DFT results

Formula; Symmetry; Case; Method; Remark; Result
Mg4MnO5; C2/m; -; HSE; -; "clamped-ion dielectric permittivity ε(∞) 3.28; refractive index 1.81; refractive index anisotropy (Δn) 0.006; normal-incidence reflectivity from ε∞ 0.083; electronic polarizability 9.94 Å³ per formula unit"
BrNpO2; P21/m; -; r2SCAN+rVV10; -; "zz component of the Br electric-field-gradient tensor in its principal axis system -14.8 ×10²¹ V/m²; asymmetry parameter of the electric field gradient at Br 0.02; magnitude of e²qQ/h at the Br site 110 MHz; highest-frequency Br NQR line 55.1 MHz"
Cu2RhZr; I4/mmm; -; r²SCAN; -; "plasma frequency along the a axis 5.1 eV; plasma energy along the c axis 3.8 eV"
Mn2PtTi; P4/mmm; Mo substituting for Ti (Mo_Ti), 1/8 substitution; GGA-PBEsol; -; substitutional energy 0.83 eV
LaRuScSi2; I-4m2; -; r²SCAN; -; "absorptive part of the interband relative permittivity at 0.5 eV 27; absorptive part of the interband relative permittivity at 0.75 eV 20; absorptive part of the interband relative permittivity at 1 eV 24; absorptive part of the interband relative permittivity at 1.25 eV 24; absorptive part of the interband relative permittivity at 1.5 eV 17; absorptive part of the interband relative permittivity at 2 eV 22"
CuInMgTe3; Cm; -; r2SCAN+rVV10; -; "∂Eg/∂p 82.7 meV/GPa; theoretical volumetric deformation potential of the energy gap -3.84 eV; theoretical volume deformation potential of the minimum direct band gap -3.84 eV; bulk modulus of elasticity 46.4 GPa"
(011)-oriented As14Ba3 surface; P21/c; As termination above a half layer of As, Ba, As, As and 2 As, from the bulk band edges; HSE; -; surface electron affinity 3.31 eV
Ru3Si2Ta; P4/mmm; -; r²SCAN; -; volume per atom 13.4 A^3/atom
B4NiSm; I4/mmm; -; r²SCAN; -; bulk resistivity at room temperature 34.0 μΩ·cm
Fe6Mn2Ta; I41/amd; u: 5.0, double counting: fixed, bands: r2scan, kelvin: 600; r2SCAN+DMFT at 600 K with U = 5 eV and a fixed double counting; -; magnetic-ion share of the DMFT DOS at the gap edge where that share is smaller (0 if gapless or if a wide band sets the gap) 0.00 %
Al2B6N5P3; P3m1; -; PET-OMAD-S (machine-learned potential); -; min. optical phonon freq. at Γ (imag. as negative) 93.71 cm⁻¹
calcium thiosilicate; Pnma; N substituting for S (N_S), Wyckoff 4c, x = 0.05, y = 0.25, z = 0.72, in the chemical potential limit that most favors the defect; r2SCAN with HSE06 band edges; -; "formation energy in the +2 charge state with the Fermi level at the valence band maximum 2.52 eV; formation energy in the +1 charge state with the Fermi level at the valence band maximum 2.86 eV; formation energy in the 0 charge state with the Fermi level at the valence band maximum 3.27 eV; formation energy in the -1 charge state with the Fermi level at the valence band maximum 4.36 eV"
Ge2Hg2OSe; P21/m; -; DFT-LDA; doubtful: it includes the strain energy of another functional's geometry; ΔHf -0.34 eV per atom
Co3Mn2Y; P6/mmm; -; r²SCAN; -; ΔHf -0.08 eV per atom
BiInTi6; Pm-3; neutral In vacancy defect (Vac_In), supercell of 32 atoms; r²SCAN; -; electronic density of states near the Fermi level (within about 0.4 eV) 1.474 states/eV per atom
tetragonal GeO2 (110)/SiC (110) (F-43m) stack; -; -; r2SCAN+rVV10 with HSE06 band edges; -; "hole barrier from the film into the substrate -1.95 eV; electron barrier from the substrate into the film -0.420 eV"
Pt2Sn4Sr; Pnma; -; r²SCAN; -; DOS(EF) 0.46 per eV per atom
O6RuSrTe; P312; (0001) in-plane biaxial strain of -0.75%; MACE-MPA-0+D3(BJ) (machine-learned potential); -; volume per atom 14.3 A^3/atom
Rb3Tl2Br5; C2/m; -; r2SCAN+SOC; -; "hole-band spin splitting 0.00 meV; valence-band spin-splitting coefficient α 0.00 eV Å; spin-orbit-induced spin splitting in the conduction band 0.00 meV; conduction band spin splitting parameter αc 0.00 eV Å"
SbSe3Si2Y6; C2/m; -; r2SCAN+rVV10; -; K0 73 GPa
CaO4Y2; Fd-3m; -; GW (G₀W₀@r2SCAN); -; "theoretical smallest direct band-gap energy Eg,dir 6.57 eV; quasiparticle weight at the valence band maximum 0.77; quasiparticle weight at the conduction band minimum 0.85; theoretical band gap including spin-orbit coupling 6.47 eV; theoretical lowest direct bandgap including spin-orbit interaction 6.56 eV"
(100)-oriented N8ScZr6 surface; Fm-3m; -; PET-MAD; -; E_ads(H2O, molecular) (MLIP energies and geometries) -1.10 eV
Cu4NiPt5; P4/mmm; -; r²SCAN; -; "elastic constant C11 340 GPa; elastic constant C12 149 GPa; elastic constant C13 190 GPa; elastic constant C33 243 GPa; elastic constant C44 100 GPa; elastic constant C66 60.6 GPa"
BeCu2ZrS4; C2; -; mBEEF; -; theoretical band-gap energy 1.47 eV
SrAg2SnSeS3; P1; -; r2SCAN+SOC; -; "hole-band spin splitting 0.00 meV; spin-orbit-induced spin splitting in the conduction band 0.00 meV; conduction band spin splitting parameter αc 0.09 eV Å"
FeHgNNi2; P4/mmm; -; DFT-LDA; doubtful: it includes the strain energy of another functional's geometry; ΔHf -0.14 eV per atom
HfN3TaV; P-6; -; SevenNet-0 (machine-learned potential); -; ΔHf -1.03 eV per atom
tantalum; Im-3m; -; r²SCAN; -; "reflectivity (450 nm) 40 %; reflectivity (550 nm) 33 %; reflectivity (633 nm) 56 %; reflectivity (650 nm) 62 %"
MnTa; R-3m; -; r2SCAN+DMFT at 600 K with a fixed double counting; -; magnetic-ion share of the DMFT DOS at the gap edge where that share is smaller (0 if gapless or if a wide band sets the gap) 0.00 %
tetragonal yttrium niobate; I41/a; W substituting for Nb (W_Nb); DD-RSH-CAM; -; "donor level (+/0) above Ev 4.45 eV; donor level (+/0) below Ec 2.18 eV"
B4CrTi; R-3m; -; r²SCAN; -; ΔHf -0.70 eV per atom
α-cobalt pyrophosphate; P21/c; -; r2SCAN+U; -; elastic constant C46 -17.3 GPa